First-principles data

We ran PET-OMAD-S (machine-learned potential) on AsB<sub>3</sub>GaN<sub>3</sub> in No. 160 and found that its volume of the conventional unit cell (hexagonal axes, Z = 3) is 217.4 Å³.

We ran r2SCAN+rVV10 on InP<sub>3</sub>Sr<sub>3</sub> in No. 62 and found that its unit-cell volume (Z = 4) is 766.4 Å³ and its volume per atom is 27.37 Å³.

We ran GGA-PBEsol on Cs<sub>4</sub>GeI<sub>12</sub>Sn in No. 166 and found that its volume of the conventional unit cell (hexagonal axes) is 2246 Å³ and its number of formula units Z is 3.

When In<sub>2</sub>N<sub>5</sub>PSi<sub>2</sub>Sr<sub>2</sub> in No. 1 is calculated with MACE-MPA-0+D3(BJ) (machine-learned potential), the volume of the conventional unit cell (Z = 1) is 189.6 Å³.

When AgCuGaBS4 in I-4 is calculated with r2SCAN+rVV10, the unit cell volume (Z = 2) is 275.0 Å³.

When AsB<sub>5</sub>N<sub>4</sub>Zr<sub>8</sub> in No. 194 is calculated with r²SCAN, the cell volume V is 451.8 Å³ and the number of atoms in the cell is 36.

We ran r²SCAN on Au<sub>2</sub>Cu in No. 139 and found that its unit cell volume (Z = 2) is 93.33 Å³ and its volume per atom is 15.55 Å³.

We ran CHGNet 0.3.0 (machine-learned potential) on hexagonal close-packed Ta (remark: doubtful: it relaxed to a cell whose proportions differ from the given one's by over 8%) and found that its cell volume V (2 atoms) is 37.58 Å³.

When C<sub>2</sub>Hf<sub>3</sub>Sb in No. 194 is calculated with r²SCAN, the volume of the unit cell is 187.9 Å³ and the number of atoms in the cell is 12.

When Mn<sub>4</sub>RhZr<sub>5</sub> in No. 123 is calculated with r²SCAN, the unit cell volume (10 atoms) is 186.6 Å³ and the volume per atom is 18.66 Å³.

When B<sub>4</sub>Be<sub>4</sub>Na<sub>2</sub>O<sub>11</sub> in No. 1 is calculated with revTPSS, the volume of the conventional unit cell (168 atoms) is 1641 Å³.

When Mg<sub>2</sub>Pd<sub>3</sub>Zn in No. 123 is calculated with r2SCAN+rVV10, the conventional cell volume is 89.39 Å³ and the number of atoms in the cell is 6.

We ran r2SCAN+rVV10 on AlHO<sub>2</sub> in No. 36 and found that its unit cell volume (Z = 4) is 126.7 Å³ and its volume per atom is 7.920 Å³.

When AsMnPPb in No. 156 is calculated with GGA-PBEsol, the unit-cell volume is 80.85 Å³, the number of formula units Z is 1 and the volume per atom is 20.21 Å³.

We ran r²SCAN on N<sub>3</sub>Y<sub>2</sub>Zr<sub>2</sub> in No. 8 and found that its unit cell volume is 214.6 Å³ and its number of atoms in the cell is 14.

When Au<sub>8</sub>Ca<sub>3</sub> in No. 229 is calculated with LDA, the volume of the unit cell is 920.7 Å³ and the number of formula units Z is 4.

We ran r²SCAN on NiPt5Al2 in Pbam and found that its volume of the unit cell (Z = 2) is 226.9 Å³ and its volume per atom is 14.18 Å³.

We ran GGA-PBEsol on NbIrGe in P-6m2 and found that its unit-cell volume (3 atoms) is 45.54 Å³.

We ran rev-vdW-DF2 on Fe<sub>3</sub>Mn in No. 10 and found that its unit cell volume (Z = 1) is 43.77 Å³ and its volume per atom is 10.94 Å³.

We ran LDA on Co4AlFe3 in Im-3m and found that its unit-cell volume is 170.4 Å³ and its number of atoms in the cell is 16.

We ran MACE-MPA-0 (machine-learned potential) on AuCoS<sub>2</sub> in No. 13 and found that its unit cell volume (Z = 2) is 135.0 Å³.

We ran GGA-PBEsol on Mn8Co10NiPd in I4/mmm and found that its cell volume is 446.2 Å³, its number of formula units Z is 2 and its volume per atom is 11.15 Å³.

We ran r²SCAN on HfO<sub>3</sub>Sr in No. 62 and found that its cell volume is 273.0 Å³ and its number of formula units Z is 4.

When Ti5InBi2 in I4/mcm is calculated with SevenNet-0 (machine-learned potential), the conventional cell volume (32 atoms) is 632.6 Å³ and the volume per atom is 19.77 Å³.

We ran LDA on Pb<sub>5</sub>SSe<sub>2</sub>Te<sub>2</sub> in No. 160 and found that its cell volume V (hexagonal axes) is 852.1 Å³ and its number of formula units Z is 3.

We ran r²SCAN on AlCuTa<sub>2</sub> in No. 123 and found that its cell volume (Z = 1) is 62.64 Å³ and its volume per atom is 15.66 Å³.

We ran GFN1-xTB (tight binding) on AsIn<sub>2</sub>P in No. 31 and found that its unit-cell volume (8 atoms) is 218.1 Å³.

When Co<sub>2</sub>KSe<sub>2</sub> in No. 139 is calculated with r²SCAN, the unit cell volume is 208.3 Å³, the number of atoms in the cell is 10 and the volume per atom is 20.83 Å³.

When In2Ga2Se3Te in Pm is calculated with PET-MAD-S 1.6+D3(BJ) (machine-learned potential), the unit cell volume (8 atoms) is 226.6 Å³.

When Na4UO5 in I4/m is calculated with r2SCAN+rVV10, the cell volume (20 atoms) is 254.7 Å³.

We ran r²SCAN on L21 GaIr<sub>2</sub>Mn and found that its unit cell volume (16 atoms) is 221.8 Å³.

We ran GGA-PBE on rock-salt HfN in Fm-3m and found that its unit cell volume is 92.46 Å³ and its number of formula units Z is 4.